{"compound": "2H-CuScO2", "space_group": "P63/mmc", "system": "zirconium atom occupying a scandium lattice site (ZrSc)", "method": "r2SCAN with HSE06 band edges", "transition level (+/-) above Ev [eV]": 2.48, "transition level (+/-) below Ec [eV]": 1.19}
{"compound": "BaSe3(100) (P-421m)/In4Sn3O12(001) (P-1) interface", "method": "r2SCAN+rVV10", "ideal work of separation (W_sep) [J/m2]": 0.93, "d_min (film–substrate) [Å]": 1.82, "interface dipole (ID) [eV]": 0.02}
{"compound": "As1 Cu1 Te1", "space_group": "Pnma", "method": "HSE06", "calculated electronic band gap [eV]": 0.00}
{"compound": "LaMg3(100) (Fm-3m)/Cd2GeAs4(001) (Pnma) interface", "method": "r2SCAN+rVV10", "d_min (film–substrate) [Å]": 2.98, "interface dipole (ID) [eV]": -1.20}
{"compound": "Br2 O1 Pu1", "space_group": "Immm", "method": "r2SCAN+rVV10 shifted to the HSE06 gap", "n∞": 2.06, "electronic dielectric constant": 4.26, "refractive index at a wavelength of 589 nm": 2.18, "zero-frequency electronic birefringence Δn(0)": 0.306, "589 nm birefringence": 0.450, "photon energy at which the direct absorption coefficient reaches 1 μm⁻¹ [eV]": 2.80}
{"compound": "Ni2Pd9Pt", "space_group": "P4/mmm", "method": "r2SCAN", "d ln μ/d ln V of the magnetic moment μ": 0.64, "bulk modulus of elasticity [GPa]": 185}
{"compound": "Ti2AlN(0001) (P63/mmc)/BPO4(100) (I-4) Schottky contact", "method": "r2SCAN+rVV10 with HSE06 band edges", "remark": "this method failed a lab check: a barrier's change between two metals on one substrate", "n-type Schottky barrier [eV]": 3.51, "p-type Schottky barrier [eV]": 6.13}
{"compound": "Ge4 Hf3 Ni4", "space_group": "Immm", "method": "r2SCAN", "formation enthalpy [eV/atom]": -0.69}
{"compound": "Al2 C1 S1", "space_group": "I-42d", "method": "r2SCAN", "ωLO,max [cm^-1]": 852}
{"compound": "O12 P3 Zr2", "space_group": "R-3c", "method": "r2SCAN", "zirconium electric field gradient (Vzz) [×10²¹ V/m²]": 1.61, "asymmetry parameter η of the Zr EFG tensor": 0.00, "modulus of the zirconium nuclear quadrupole coupling e²Qq/h [MHz]": 6.86, "max. NQR freq. (Zr) [MHz]": 2.06, "phosphorus electric field gradient (Vzz) [×10²¹ V/m²]": 0.54, "asymmetry parameter η of the P EFG tensor": 0.04}
{"compound": "Ag7 S6 Ta1", "space_group": "Cm", "method": "r2SCAN", "effective mass of holes at 11° to the ab-plane normal [m_e]": 0.48, "mh* (11° from a) [m_e]": 2.3, "hole effective mass along the b axis [m_e]": 2.8}
{"compound": "CuP4N7", "space_group": "Pmn21", "method": "r2SCAN", "elastic stiffness C44 [GPa]": 74.6, "elastic stiffness C55 [GPa]": 64.7, "elastic stiffness C66 [GPa]": 102}
{"compound": "Pt(100) (Fm-3m)/Ga4GeO8(20-1) (C2/m) Schottky contact", "method": "r2SCAN+rVV10 with HSE06 band edges", "remark": "this method failed a lab check: a barrier's change between two metals on one substrate", "n-type Schottky barrier [eV]": -0.0972, "p-type Schottky barrier [eV]": 4.35}
{"compound": "MgAl2Se4", "space_group": "R-3m", "system": "Se vacancy, site 6c at 0 0 0.3", "method": "r2SCAN+rVV10 with HSE06 band edges", "remark": "further charges may be stable", "double donor level (2+/+) above Ev [eV]": 0.67, "double donor level (2+/+) below Ec [eV]": 1.41, "donor level (+/0) above Ev [eV]": 0.85, "donor level (+/0) below Ec [eV]": 1.23}
{"compound": "orthorhombic BiSbSe3", "space_group": "Pnma", "method": "HSE06", "calculated electronic band gap [eV]": 1.34}
{"compound": "Y2CoRh", "space_group": "P4/mmm", "method": "r2SCAN", "ωp [eV]": 3.33, "√⟨v_F²⟩ [×10⁵ m/s]": 4.77, "ρ0λ product [×10⁻¹⁶ Ω m²]": 24.0, "smallest principal plasma frequency [eV]": 2.87, "maximum plasma frequency [eV]": 4.10, "ρ0λ along the best axis [×10⁻¹⁶ Ω m²]": 18.1}
{"compound": "Au2 Ba1 Sb2 Y1", "space_group": "P-3m1", "method": "r2SCAN+rVV10", "occupation n_5s per Sb atom": 1.7, "band center ε_5s − EF of occupied Sb states [eV]": -10.16, "occupation n_5p per Sb atom": 4.2, "band center ε_5p − EF of occupied Sb states [eV]": -3.40}
{"compound": "Ge1 Pm1 S4 Tl1", "space_group": "P21/m", "method": "r2SCAN+rVV10", "volume per atom [Å3/atom]": 25.1}
{"compound": "Gd1 O4 Pu1", "space_group": "I41/amd", "method": "r2SCAN", "formation energy relative to the convex hull [meV atom⁻¹]": 0.0, "cohesion energy [eV/atom]": 6.53, "density ρ [g/cc]": 10.07, "formation energy with SOC [eV/atom]": -3.474}
{"compound": "Au1 F3", "space_group": "R-3c", "method": "r2SCAN", "density ρ [g/cc]": 6.13, "measured": "Au1 F3 (P6122): density 6.7 g/cm³ (293 K, pycnometry)"}
{"compound": "In1 N2 S1 Ti4", "space_group": "P-6m2", "method": "r2SCAN", "λe-ph": 0.42, "relative contribution of the three lowest phonon branches to λ [%]": 10, "Tc [K]": 0.83, "anisotropic superconducting transition temperature [K]": 0.88, "Tc (McMillan) [K]": 0.96, "Tc (Allen-Dynes) [K]": 0.97}
{"compound": "Ba1 O4 Rb1 Ta1", "space_group": "P21/m", "method": "r2SCAN+rVV10", "energy separation between the two highest valence bands [eV]": 0.07}
{"compound": "F1 O12 Pb5 V3", "space_group": "P63/m", "method": "r2SCAN", "m* of holes parallel to the (001) plane [m_e]": 24, "mh* along c [m_e]": 1.9}
{"compound": "Al3 Nb1 Pd2", "space_group": "P4/mmm", "method": "r2SCAN", "color coordinate L*": 79, "a* coordinate in CIELAB color space": 1, "b* coordinate in CIELAB colour space": 11, "chroma (C*ab)": 11}
{"compound": "Cu1 Ge1 O3", "space_group": "P21/c", "method": "r2SCAN+U", "compression modulus [GPa]": 181, "measured": "Cu1 Ge1 O3 (orthorhombic, Pmma): bulk modulus 39.5 GPa (hydrostatic pressure medium, high-pressure X-ray diffraction)"}
{"compound": "Mn2 O9 Ru1 Sr3", "space_group": "P-3m1", "method": "r2SCAN+U", "saturation magnetisation μ_0M_s [T]": 0.27, "Fermi-level spin polarization [%]": 100}
{"compound": "Ag3 F7 Sn1", "space_group": "Cm", "method": "PBEsol", "volume per atom [Å3/atom]": 14.2}
{"compound": "Ba1 Ge2 O5", "space_group": "Cmce", "system": "interstitial oxygen (O_i), in the growth limit that most favours this defect", "method": "r2SCAN with HSE06 band edges", "remark": "further charges may be stable", "E_form at the VBM (q = 0) [eV]": 3.38, "E_form at the VBM (q = -1) [eV]": 5.67, "E_form at the VBM (q = -2) [eV]": 7.75}
{"compound": "Cl6 Mo1 W2", "space_group": "Cmce", "system": "hydrogen interstitial (H_i)", "method": "the study of a defect (r2SCAN+rVV10, against HSE06's band edges)", "defect formation energy at mid-gap under the most favorable growth conditions [eV]": 2.18}
{"compound": "Ac1 K4 La3 Se8", "space_group": "R-3m", "method": "r2SCAN+rVV10", "volume per atom [Å3/atom]": 32.4}
{"compound": "Cd3 Se1 Te5 Zn3", "space_group": "P3m1", "system": "+3% [0001] uniaxial strain", "method": "Stillinger-Weber (force field)", "remark": "without LO-TO splitting", "ω_max(Γ) [cm^-1]": 288}
{"compound": "As1 In8 P7", "space_group": "R3m", "method": "PET-OMAD-S (machine-learned potential)", "single-crystal elastic constant C44 [GPa]": 26.72, "νH": 0.291, "theoretical Vickers hardness (Hv, empirical model) [GPa]": 4.630, "polycrystalline longitudinal sound velocity [km s⁻¹]": 4.619, "polycrystalline shear wave velocity [km s⁻¹]": 2.507, "elastic-constant Debye temperature TD [K]": 282.0}